First-principles data

crystal, symmetry, system, functional, remark, result
cubic yttrium(III) oxide, -, germanium-zirconium pair (Ge_{Y}–Zr_{Y}), r²SCAN, some electrons of Ge_Y(-2) may be the host's own, binding energy (positive if they attract) (Ge_Y(-2) + Zr_Y(0) → Ge_Y–Zr_Y(-2)) 0.91 eV
HfO2 (hafnium dioxide), "Pca2_1, No. 29", silicon-strontium pair (Si_{Hf}–Sr_{Hf}), HSE, the host may rearrange around Si_Hf–Sr_Hf(0); the host may rearrange around Sr_Hf(+2), binding energy (positive if they attract) (Fermi level at the host's own trapped hole's level) 0.41 eV
2H-MoS2, P63/mmc, C on S's site next to N on S's site, HSE, -, binding energy (positive if they attract) (C_S(0) + N_S(-1) → C_S–N_S(-1)) 0.88 eV
monoclinic gallia, -, nitrogen-zinc pair (N_{O}–Zn_{Ga}), r²SCAN, the host may rearrange around N_O–Zn_Ga(+4), binding energy (positive if they attract) (N_O(+4) + Zn_Ga(0) → N_O–Zn_Ga(+4)) 1.24 eV